Computed values

compound  space group  method  result
TlInSiF6  P3m1  r²SCAN  mean Bader charge (Tl) 0.91 e; mean Bader charge (In) 0.97 e; mean Bader charge (Si) 3.41 e; mean Bader charge (F) -0.88 e
hexagonal K2RuO3  P63/m  r²SCAN  mean Bader charge (K) 0.86 e; mean Bader charge (Ru) 1.35 e; mean Bader charge (O) -1.03 e
triclinic C17H12O4  P-1  r²SCAN+rVV10  mean Bader charge (C) 0.20 e; mean Bader charge (H) 0.12 e; mean Bader charge (O) -1.22 e
Ba3FeUS6  R-3c  r²SCAN+rVV10  mean Bader charge (Ba) 1.48 e; mean Bader charge (Fe) 1.13 e; mean Bader charge (U) 2.02 e; mean Bader charge (S) -1.26 e
Au6InSn  P4/mmm  r²SCAN  mean Bader charge (Au) -0.28 e; mean Bader charge (In) 0.93 e; mean Bader charge (Sn) 0.78 e
tetragonal La2MgRh3As4  P-4m2  r²SCAN  mean Bader charge (La) 1.58 e; mean Bader charge (Mg) 1.60 e; mean Bader charge (Rh) -0.63 e; mean Bader charge (As) -0.72 e
Cu2FeF6  P21/c  r²SCAN+U  mean Bader charge (Cu) 1.42 e; mean Bader charge (Fe) 1.65 e; mean Bader charge (F) -0.75 e
In2Ga3Bi  C2/m  r²SCAN  mean Bader charge (In) 0.21 e; mean Bader charge (Ga) -0.04 e; mean Bader charge (Bi) -0.30 e
monoclinic BaPt2Zn3  C2/m  r²SCAN  mean Bader charge (Ba) 1.30 e; mean Bader charge (Pt) -1.19 e; mean Bader charge (Zn) 0.36 e
orthorhombic Zr5Co2Bi2  Cmce  r²SCAN  mean Bader charge (Zr) 1.32 e; mean Bader charge (Co) -1.98 e; mean Bader charge (Bi) -1.33 e
FeIr4Zn2Ge  P4/mmm  r²SCAN  mean Bader charge (Fe) 0.91 e; mean Bader charge (Ir) -0.73 e; mean Bader charge (Zn) 0.63 e; mean Bader charge (Ge) 0.75 e
monoclinic FeCo4Ge  C2/m  r²SCAN  mean Bader charge (Fe) 0.34 e; mean Bader charge (Co) -0.06 e; mean Bader charge (Ge) -0.09 e
monoclinic CaAl2SiO6  P2/c  r²SCAN  mean Bader charge (Ca) 1.62 e; mean Bader charge (Al) 2.58 e; mean Bader charge (Si) 3.32 e; mean Bader charge (O) -1.69 e
monoclinic Te5Br2  C2/c  r²SCAN+rVV10  mean Bader charge (Te) 0.20 e; mean Bader charge (Br) -0.49 e
monoclinic La8IrGa2  C2/m  r²SCAN  mean Bader charge (La) 0.74 e; mean Bader charge (Ir) -2.41 e; mean Bader charge (Ga) -1.77 e
trigonal TlAs2O6  P-31m  r²SCAN  mean Bader charge (Tl) 1.34 e; mean Bader charge (As) 2.87 e; mean Bader charge (O) -1.18 e
TiN  -  r²SCAN  mean Bader charge (Ti) 1.84 e; mean Bader charge (N) -1.84 e
BiZnCrO5  P21/c  r²SCAN+U  mean Bader charge (Bi) 1.97 e; mean Bader charge (Zn) 1.43 e; mean Bader charge (Cr) 2.09 e; mean Bader charge (O) -1.10 e
La5PSe4  I4/mmm  r²SCAN+rVV10  mean Bader charge (La) 1.58 e; mean Bader charge (P) -1.85 e; mean Bader charge (Se) -1.51 e
monoclinic Ag3OsI2Br6  C2/m  r²SCAN+rVV10  mean Bader charge (Ag) 0.49 e; mean Bader charge (Os) 1.14 e; mean Bader charge (I) -0.25 e; mean Bader charge (Br) -0.35 e
tetragonal LiCd2AlTe4  I-4  r²SCAN+rVV10  mean Bader charge (Li) 0.87 e; mean Bader charge (Cd) 0.61 e; mean Bader charge (Al) 2.02 e; mean Bader charge (Te) -1.03 e
SrGeBi  Cmcm  r²SCAN+rVV10  mean Bader charge (Sr) 1.36 e; mean Bader charge (Ge) -0.93 e; mean Bader charge (Bi) -0.43 e
tetragonal BaFeNiAs2  I-4m2  r²SCAN  mean Bader charge (Ba) 1.32 e; mean Bader charge (Fe) 0.54 e; mean Bader charge (Ni) 0.01 e; mean Bader charge (As) -0.94 e
hexagonal ordered Mg1.5Cd1.5Rh  P-62m  r²SCAN  mean Bader charge (Mg) 1.56 e; mean Bader charge (Rh) -1.84 e; mean Bader charge (Cd) -0.33 e
orthorhombic Sr2CoFeO6  Cmmm  r²SCAN+U  mean Bader charge (Sr) 1.64 e; mean Bader charge (Co) 1.76 e; mean Bader charge (Fe) 1.96 e; mean Bader charge (O) -1.16 e
Sc2Pd3In5  Cmc21  r²SCAN  mean Bader charge (Sc) 1.56 e; mean Bader charge (Pd) -1.20 e; mean Bader charge (In) 0.10 e
triclinic C15H12N4OS  P-1  r²SCAN+rVV10  mean Bader charge (C) 0.30 e; mean Bader charge (H) 0.13 e; mean Bader charge (O) -1.16 e; mean Bader charge (N) -1.29 e; mean Bader charge (S) 0.20 e
orthorhombic AgZn3  Cmcm  r²SCAN  mean Bader charge (Ag) -0.32 e; mean Bader charge (Zn) 0.11 e
orthorhombic Sc3MgFe  Pmma  r²SCAN  mean Bader charge (Sc) 1.05 e; mean Bader charge (Fe) -2.61 e
trigonal LaScNi2As2  P-3m1  r²SCAN  mean Bader charge (La) 1.52 e; mean Bader charge (Sc) 1.61 e; mean Bader charge (Ni) -0.41 e; mean Bader charge (As) -1.16 e
C15H12N2O2  Cc  r²SCAN+rVV10  mean Bader charge (C) 0.24 e; mean Bader charge (H) 0.11 e; mean Bader charge (O) -1.16 e; mean Bader charge (N) -1.28 e
orthorhombic La2Zn3Al5  Ibam  r²SCAN  mean Bader charge (La) 1.38 e; mean Bader charge (Zn) -1.42 e; mean Bader charge (Al) 0.30 e